compound, space group, system, method, remark, result
VS₃, P2₁/m, -, r²SCAN+rVV10 and PBEsol+U, -, strongest IR peak position 374 cm^-1; absolute infrared intensity of the most intense band 94.2 km/mol; ΣI_IR 287 km/mol; highest polar LO phonon frequency 601 cm^-1
NaBaIF₂, P4mm, -, r²SCAN+rVV10, -, effective mass of holes in the a–b plane 1.1 m0
InGeS₃(21̄1̄5) surface, P3̄1m, terminated by Ge₀.₅S₁.₅ (out of InGeS₃) over InGe₀.₅S₁.₅ (out of InGeS₃) and InGeS₃, r²SCAN+rVV10, -, γ_surf 0.3 J m⁻²
K₂AgP, Cmcm, holes, r²SCAN+SOC, "The undoped crystal's own electrons and holes change the coefficient by 10 μV/K or more up to 10¹⁸ per cm³ at 900 K, and the second set's often at heavier doping and lower temperature too. Those values hang on the gap, and on giving electrons and holes the same relaxation time. r2SCAN usually makes a gap too narrow. HSE06 gives these bands a gap of 1.83 eV", (S²σ/τ)_max at T = 300 K 13 ×10¹⁰ W/(m K² s); (S²σ/τ)_max at T = 600 K 23 ×10¹⁰ W/(m K² s); (S²σ/τ)_max at T = 900 K 30 ×10¹⁰ W/(m K² s)
Sr₂Zn₂O₂TeS, P3m1, -, r²SCAN+SOC, "The undoped crystal's own electrons and holes change the coefficient by 10 μV/K or more up to 10¹⁸ per cm³ at 900 K, and the second set's often at heavier doping and lower temperature too. Those values hang on the gap, and on giving electrons and holes the same relaxation time. r2SCAN usually makes a gap too narrow. HSE06 gives these bands a gap of 1.30 eV", intrinsic electrical conductivity in the a direction divided by the relaxation time at 600 K 0.0013 ×10¹⁸ per Ω m s; intrinsic electrical conductivity in the a direction divided by the relaxation time at 900 K 0.034 ×10¹⁸ per Ω m s; undoped electrical conductivity over relaxation time along the c axis at 600 K 0.00017 ×10¹⁸ per Ω m s; undoped electrical conductivity over relaxation time along the c axis at 900 K 0.0037 ×10¹⁸ per Ω m s
LiScO₂, I4₁/amd, free carriers (electrons), HSE06+SOC, -, thermopower S with 1e+18 carriers/cm³ at 600 K -563 uV/K; thermopower S with 1e+19 carriers/cm³ at 600 K -366 uV/K; thermopower S with 1e+20 carriers/cm³ at 600 K -184 uV/K; thermopower S with 1e+21 carriers/cm³ at 600 K -97 uV/K
K2Sr(SO4)2, R-3m, -, r2SCAN, -, shear modulus μ 23 GPa; E-modulus 61 GPa
MgAu₁₄Ga, P4/mmm, -, r2SCAN, -, CIELAB lightness L* 83; CIELAB red-green coordinate a* 9; b* (CIELAB color) 14; chroma C* 17
Mg₇Ge₉O₂₄, P2, -, r2SCAN, -, bulk elastic modulus 118 GPa
CuMnSnSe₄, Imma, "neutral Sn-on-Mn antisite defect (Sn(Mn)), supercell of 28 atoms", HSE06, -, DOS within ~0.4 eV of EF 0.207 states/eV per atom; degree of spin polarisation around EF 31.06 %; net spin magnetization integrated over the cell 11.56 μB; maximum spin magnetic moment on a single atom 4.340 μB
PtNi₃Cu₂Al₄, P3m1, -, HSE06, -, calculated Eg 0.0 eV
Sc₄NiPd₃, P4/mmm, -, r2SCAN, -, bulk elastic modulus 120 GPa
Pd₈AgZn₂(100) surface, C2/m, 19.6 Å slab, HSE06, -, calculated Eg 0.0 eV
Ba₂TbSbO₆, Fm3̄m, -, r2SCAN, -, ΔE(VB1–VB2) 0.00 eV
ScHf2Fe9, R-3m, +3% biaxial strain in the (0001) plane, PBEsol+DMFT, -, maximum long-time d-shell magnetic moment in the paramagnetic phase 1.315 μB; maximum instantaneous local moment of a d shell 2.138 μB; quasi-particle mass in units of the bare band mass 2.507
R3̄m RbDyO₂(0001) with a P4₂/mnm ZnF₂(110) overlayer, -, -, r²SCAN+rVV10 with HSE06 band edges, 4f levels left out, band offset VBM(film) − VBM(substrate) -5.02 eV; band offset CBM(film) − CBM(substrate) -3.90 eV